First-principles data

LaO9V3 in P21/m, no. 11, element: O, site: O5
functional: the Bethe-Salpeter equation for an X-ray absorption spectrum (on r2SCAN's bands)
remark: at one of O's 6 sites
BSE-calculated cross-section σ at the first peak of the oxygen K-edge NEXAFS spectrum: 2.15 Mb